Computed values

| compound | space group | system | theory | result |
|---|---|---|---|---|
| AuGaSnS4 | I-4 | on the lattice of AgGaSnS4 | DFT (PBEsol) | lowest optical phonon at the zone centre (negative if imaginary) 24.34 cm⁻¹ |
| TiPd6Te | P4/mmm | - | r2SCAN meta-GGA | mean Bader charge (Ti) 1.60 e; mean Bader charge (Pd) -0.30 e; mean Bader charge (Te) 0.19 e |